* RuTe2 in Pa-3: r²SCAN cell volume 267.2 Å³, number of atoms in the cell 12
* TaNbMo in Fmm2: r²SCAN cell volume 205.8 Å³, number of formula units Z 4
* KHg4Bi3 in P4/mmm: SevenNet-l3i5 (machine-learned potential) cell volume (8 atoms) 273.8 Å³, volume per atom 34.23 Å³
* O3PrTi in R-3c: PET-OMat-S (machine-learned potential) cell volume (hexagonal axes, 30 atoms) 371.9 Å³, volume per atom 12.40 Å³
* CGaTa2 MAX phase in P63/mmc: PET-MAD-S 1.6 (machine-learned potential) cell volume (8 atoms) 113.0 Å³
* InBiS2 in R-3m: PBEsol cell volume (hexagonal axes) 301.1 Å³, number of atoms in the cell 12
* Ge2La in P6/mmm: PBEsol cell volume 69.64 Å³, number of atoms in the cell 3, volume per atom 23.21 Å³
* Co4InLu in F-43m: r²SCAN cell volume 344.6 Å³, number of atoms in the cell 24
* Au2InSn in I-4m2: TM cell volume 161.9 Å³, number of atoms in the cell 8
* Ga3InN4 in Cm: r2SCAN+rVV10 cell volume 196.6 Å³, number of atoms in the cell 16
* Ca2MgNP in P4/mmm: revPBE0 cell volume 94.83 Å³, number of atoms in the cell 5, volume per atom 18.97 Å³
* Cd4MgS5 in I-4: r2SCAN+rVV10 cell volume 489.6 Å³, number of formula units Z 2
* AsBiCa4O in I4mm: r²SCAN cell volume 347.8 Å³, number of formula units Z 2
* VPtSe4 in C2/m: rev-vdW-DF2 cell volume (Z = 2) 249.1 Å³
* L10 AuPd in P4/mmm: EAM (force field) cell volume (2 atoms) 31.66 Å³, volume per atom 15.83 Å³
* C2Hf5N4Ti in P-3m1: PBEsol cell volume (12 atoms) 135.3 Å³, volume per atom 11.28 Å³
* Cu10Zr7 in Cmce: r²SCAN cell volume (Z = 4) 1096 Å³
* Li2CeLuF8 in I-4: r2SCAN+U cell volume (Z = 2) 298.3 Å³
* BiSb7F40 in P-1: rev-vdW-DF2 cell volume 715.2 Å³, number of atoms in the cell 48
* InSi in Fm-3m: PET-OMAD-S (machine-learned potential) cell volume 171.8 Å³, number of atoms in the cell 8
* BaMn2Pb2 in I4/mmm: r²SCAN cell volume 282.7 Å³, number of formula units Z 2, volume per atom 28.27 Å³
* RuO2 in P42/mnm: AM05 cell volume (6 atoms) 61.68 Å³
* Au3Ni in I4/mmm: MACE-MPA-0 (machine-learned potential) cell volume (8 atoms) 130.2 Å³
* zinc blende GeSi: PBE cell volume 175.7 Å³, number of formula units Z 4